Computed values

According to r2SCAN, RuCoS₄ (space group P2₁/c, no. 14) has a ⟨V_Bader⟩(Co) of 9.9 Å^3, a ⟨V_Bader⟩(Ru) of 13.7 Å^3 and a ⟨V_Bader⟩(S) of 16.5 Å^3.
At the r2SCAN+rVV10 level, Pd(111) on ZnO(11−20) (wurtzite structure) (remark: this method failed a lab check: a work of adhesion's change between two substrates) shows a work of separation of 1.54 J m-2, a work of adhesion (capped at twice the metal surface energy) of 1.54 J m-2 and an equilibrium wetting angle θeq of 101 degrees.
At the Meep, on r2SCAN level, Ta₂HfC₃ (space group Immm, no. 71) shows a contrast for dense lines and spaces on the mask of 96.2 % and a mask-induced best-focus difference between two pitches of 5.9 nm.
According to r2SCAN+U, TlVS₂O₈ (space group P3̄, no. 147) has a local magnetic moment on V of 1.58 μ_B.
According to r2SCAN+rVV10, In₂ScKCl₆ (space group R3̄, no. 148) has a ⟨V_Bader⟩(K) of 21.3 Å^3, a ⟨V_Bader⟩(Sc) of 9.5 Å^3, a ⟨V_Bader⟩(In) of 33.9 Å^3 and a ⟨V_Bader⟩(Cl) of 32.0 Å^3.
According to HSE06, the (001) surface of V2W5 (space group C2/m) (6.9 Å film) (remark: doubtful: it includes the strain energy of another functional's geometry) has an E_surf of 4.16 J m-2.
According to PET-OMAD-S (machine-learned potential), Ga2SeI4 (space group I4/mmm) has a lowest optical phonon frequency at Γ (imaginary shown as negative) of 18.56 1/cm.
At the r2SCAN+rVV10 level, ZnCd₄Te₅ (space group R3m, no. 160) shows a pressure coefficient of the band gap dE_g/dP of 64.1 meV/GPa, a calculated dE_g/d ln V of -2.79 eV, a calculated volume deformation potential of the minimum direct band gap of -2.79 eV and a B of 43.6 GPa.
According to r2SCAN, In₄AuPdSr₂ (space group Amm2, no. 38) has a C_abs/V of a small sphere in water (400–700 nm) of 16 μm²/μm³ and a C_abs/V of a small sphere in water (700–1350 nm) of 6.2 μm²/μm³.
At the HSE06 level, Na3Tl3HgCl8 (space group R-3m) shows a calculated smallest direct gap of 3.71 eV, a calculated band gap with SOC of 3.56 eV and a calculated smallest direct gap including spin–orbit coupling (SOC) of 3.70 eV.
According to r2SCAN, PdLaSi (space group I4₁md, no. 109) has a phonon cutoff energy of 39 meV.
At the r2SCAN+rVV10 level, BaP2 (space group P21/c) shows a nearest-neighbour spacing d(P–P) of 2.20 Å and a Ba–P nearest-neighbor distance of 3.24 Å.
According to r2SCAN, AmYbBa₂O₆ (space group C2/m, no. 12) has a principal EFG component Vzz at the Ba site of -4.34 ×10²¹ V/m², a quadrupole asymmetry parameter for barium of 0.60, a Ba NQCC (absolute value) of 24.8 MHz and a frequency of the uppermost Ba NQR line of 13.1 MHz.
According to r2SCAN, La6Ru2Ag (space group C2/m) has an orbital-resolved DOS at EF for La 5d (eV⁻¹ per La atom) of 0.69, an orbital-resolved DOS at EF for La 4f (eV⁻¹ per La atom) of 0.079, an orbital-resolved DOS at EF for Ru 4d (eV⁻¹ per Ru atom) of 0.32 and an orbital-resolved DOS at EF for Ag 4d (eV⁻¹ per Ag atom) of 0.056.
At the r2SCAN+rVV10 level, the (100) facet of Bi₄Au₃Nd₃ (space group I4̄3d, no. 220) (terminated by NdAu over 2 Bi, from the bulk band edges) (remark: 4f levels left out) shows an E_vac − E_CBM of 3.71 eV.
According to HSE06 with spin–orbit coupling, electrons in La3AsS6 (space group Cmc21) has a Seebeck coefficient α for a doping density of 1e+18/cm³ at 300 K of -615 uV/K, a Seebeck coefficient α for a doping density of 1e+19/cm³ at 300 K of -418 uV/K, a Seebeck coefficient α for a doping density of 1e+20/cm³ at 300 K of -227 uV/K and a Seebeck coefficient α for a doping density of 1e+21/cm³ at 300 K of -64 uV/K.